Within PBE, Mn₂PI [P6̄m2, no. 187] (remark: not the ground state) is found to have a volume of the conventional unit cell of 80.11 Å³ and a number of atoms in the cell of 4. KBiS2 [R-3m] was studied in r²SCAN, where its volume of the conventional unit cell (hexagonal axes) equals 327.4 Å³ and its number of formula units Z equals 3. Within SevenNet-0+D3(BJ) (machine-learned potential), In₂Ga₂Se₃Te [Cm, no. 8] is found to have a unit cell volume (16 atoms) of 455.7 Å³ and a volume per atom of 28.48 Å³. KSbP₂S₆ [P2₁, no. 4] was studied in r2SCAN+rVV10, where its cell volume (Z = 2) equals 488.2 Å³.